{"compound": "Hf3Ir5B2", "space_group": "P4/mbm", "system": "193Ir Mössbauer spectrum", "method": "r2SCAN meta-GGA", "average isomer shift relative to Ir metal [mm/s]": 0.40}
{"compound": "P-3m1 Cs2PtC2(10-10) with a Fm-3m SrO(100) overlayer", "method": "r2SCAN+rVV10 with HSE06 band edges", "hole barrier from SrO into Cs2PtC2 [eV]": -2.25, "electron barrier from Cs2PtC2 into SrO [eV]": 1.01}
{"compound": "Y2LaSi6", "space_group": "P6/mmm", "method": "r2SCAN meta-GGA", "heat of formation [eV atom⁻¹]": -0.60}
{"compound": "Co2PdGa3", "space_group": "P-3m1", "system": "double counting: fixed, bands: pbesol, kelvin: 600", "method": "PBEsol+DMFT at 600 K with a fixed double counting, paramagnetic", "DMFT gap in the paramagnetic phase [eV]": 0.0, "mass renormalisation factor within DMFT": 1.75, "Sommerfeld coefficient γ per formula unit from DMFT [mJ/(mol K²)]": 26.5, "largest screened local moment along one axis from paramagnetic DMFT [μB]": 0.44, "maximum root-mean-square z component of the instantaneous local moment in DMFT [μB]": 1.42}
{"compound": "ZnAlPS", "space_group": "R3m", "method": "r2SCAN meta-GGA", "C11 [GPa]": 150, "C12 [GPa]": 53.0, "C13 [GPa]": 44.3, "C33 [GPa]": 164, "C44 [GPa]": 38.7, "C14 [GPa]": -14.3}
{"compound": "NH4At", "space_group": "P-43m", "method": "MS1", "volume per atom [Å³ per atom]": 14.7}
{"compound": "MnSn(OH)6", "space_group": "R-3", "measured": "MnSn(OH)6 (tetrawickmanite, P42/n): density = 3.79 g/cm³ (calculated from X-ray cell)", "method": "r2SCAN+rVV10", "ρ_calc [g/cm3]": 3.81, "energy relative to competing phases [meV/atom]": -24, "atomisation energy per atom [eV atom⁻¹]": 4.13}
{"compound": "Ti2Ag", "space_group": "I4/mmm", "system": "Cu at infinite dilution", "method": "r2SCAN meta-GGA", "remark": "it replaces Ag; with a chemical potential of -0.13 eV for the replaced atom", "solution enthalpy referenced to the pure solute element [eV]": -0.11}
{"compound": "La3Ge2Si2", "space_group": "C2/m", "method": "r2SCAN meta-GGA", "ratio of absorption cross-section to particle volume for a small sphere suspended in water at wavelengths of 400 to 700 nm [μm²/μm³]": 15, "ratio of absorption cross-section to particle volume for a small sphere suspended in water at wavelengths of 700 to 1350 nm [μm²/μm³]": 5.3}
{"compound": "wurtzite boron nitride", "system": "-2.4% uniaxial strain parallel to [1-100]", "measured": "unstrained BN (cubic, F-43m): electron mobility = 200 cm²/(V s) (300 K), hole mobility = 500 cm²/(V s) (300 K)", "method": "PBEsol on HSE06 bands + SOC", "isotropically averaged electron mobility μ_e at 300 K [cm2/V·s]": 2802, "electron mobility parallel to the applied stress at 300 K [cm2/V·s]": 2932, "average electron mobility perpendicular to the stress at 300 K [cm2/V·s]": 2738, "orientation-averaged mobility of holes at 300 K [cm2/V·s]": 928.0, "longitudinal hole mobility μ_h (along the stress, T = 300 K) [cm2/V·s]": 1631, "mean hole mobility transverse to the applied stress at 300 K [cm2/V·s]": 576.2}
{"compound": "Na2TlCeI6", "space_group": "R3", "method": "r2SCAN+U", "hull distance [meV/atom]": 25, "ρ_calc [g/cm3]": 4.44}
{"compound": "Ca3PdAl3", "space_group": "C2/m", "method": "r2SCAN meta-GGA", "average Bader volume of Ca [Å^3]": 15.9, "average Bader volume of Pd [Å^3]": 36.1, "average Bader volume of Al [Å^3]": 30.3}